{"formula": "C15H12S4", "sg": "P21212, no. 18", "xc": "r2SCAN+rVV10", "energy above the ground-state hull [meV per atom]": 175, "cohesion energy [eV/atom]": 4.98, "crystal density [g/cc]": 1.57}
{"formula": "NiAuZn6", "sg": "C2/m", "xc": "DFT (r2SCAN)", "average Bader charge of Ni [e]": -0.25, "average Bader charge of Au [e]": -0.79, "average Bader charge of Zn [e]": 0.17}
{"formula": "Ta2V4Ge3C3", "sg": "C2/c, no. 15", "xc": "DFT (r2SCAN)", "average QTAIM atomic volume of Ta [Å3]": 12.7, "average QTAIM atomic volume of V [Å3]": 9.1, "average QTAIM atomic volume of Ge [Å3]": 18.6, "average QTAIM atomic volume of C [Å3]": 11.0}
{"formula": "AlGa3As2Sb2", "sg": "C2", "xc": "MACE-MPA-0 (machine-learned potential)", "K_0 [GPa]": 53}
{"formula": "SrPb2Te3", "sg": "P-3m1, no. 164", "case": "(11-20) surface plane, 11.5 Å film", "xc": "LAK", "E_vac − E_VBM [eV]": 4.50}
{"formula": "Ba7Sr5", "sg": "C2/m, no. 12", "xc": "DFT (r2SCAN)", "shear modulus [GPa]": 5.8, "tensile modulus [GPa]": 14.3, "negative ratio of transverse to axial strain": 0.24, "crystal density [g/cc]": 3.19, "bulk modulus [GPa]": 9.4, "universal anisotropy factor A_U": 2.7}
{"formula": "Ta6C3N", "sg": "R3, no. 146", "xc": "DFT (r2SCAN)", "unscreened Drude plasma frequency ħω_p [eV]": 3.29, "lowest principal unscreened plasma frequency [eV]": 3.20, "fraction of incident sunlight absorbed by an opaque specimen [%]": 45, "luminous transmittance of a 10 nm thick film [%]": 21, "average imaginary part of the interband relative permittivity (800–2500 nm)": 30}
{"formula": "RuSn", "sg": "Pm-3m, no. 221", "case": "V_Ru^{0} center, 32-atom cell, Sn-rich", "xc": "MS-PBEl", "remark": "doubtful: it includes the strain energy of another functional's geometry", "energy of formation [eV]": 0.11}
{"formula": "Ni5Zn2Ga", "sg": "I4/mmm", "xc": "DFT (r2SCAN)", "average QTAIM atomic volume of Ni [Å3]": 11.4, "average QTAIM atomic volume of Zn [Å3]": 11.0, "average QTAIM atomic volume of Ga [Å3]": 11.2}
{"formula": "KLi6TaO6", "sg": "R-3m, no. 166", "case": "at 300 K", "xc": "DFT (r2SCAN)", "frequency ω at which the normalized cumulative κ_L of 100 nm grains reaches 50% [cm^-1]": 86, "frequency ω at which the normalized cumulative κ_L of 100 nm grains reaches 90% [cm^-1]": 349}
{"formula": "Im-3m Li(100) on I4/mmm Sr4As2O(001)", "xc": "r2SCAN+rVV10 with HSE06 band edges", "remark": "this method failed a lab check: a barrier's change between two metals on one substrate", "electron barrier height [eV]": -0.117, "hole barrier height [eV]": 1.86}
{"formula": "Sr3AgBiO6", "sg": "R-3c, no. 167", "case": "at 300 K", "xc": "DFT (r2SCAN)", "lattice thermal conductivity along the a axis within a single 100 nm grain [W m-1 K-1]": 1.2, "lattice thermal conductivity κ_L of an individual 100 nm crystallite along the b axis [W m-1 K-1]": 1.2, "lattice thermal conductivity along the c axis within a single 100 nm grain [W m-1 K-1]": 1.7}
{"formula": "Mo3S2Se4", "sg": "P-3m1, no. 164", "xc": "HSE12s", "DOS within ~0.2 eV of E_F [states/eV per atom]": 0.339}
{"formula": "MnFeIn2O6", "sg": "Pmmn, no. 59", "xc": "r2SCAN+U", "energy gain ΔE of the spin-spiral (SS) state vs. the lowest collinear state [meV per magnetic atom]": 8.2, "real-space periodicity of the spiral magnetic order [angstrom]": 9, "deviation from collinearity of the nearest mutually rotated spins in the spin spiral [°]": 65, "spin rotation per unit length along the spiral propagation direction [° per nm]": 384}
{"formula": "BaCaMg4Bi4", "sg": "Cmme", "xc": "PET-MAD-S 1.6 (machine-learned potential)", "wavenumber of the lowest-lying optical phonon at the Brillouin zone centre (negative if imaginary) [cm^-1]": 17.29}
{"formula": "SrY2O4 (strontium yttrium oxide)", "sg": "Fd-3m, no. 227", "case": "O_i center", "xc": "hybrid DFT (HSE06)", "trap level E_t − E_v (1+/0) [eV]": 0.45, "trap depth E_c − E_t (1+/0) [eV]": 4.83, "trap level E_t − E_v (0/2−) [eV]": 2.77, "trap depth E_c − E_t (0/2−) [eV]": 2.50}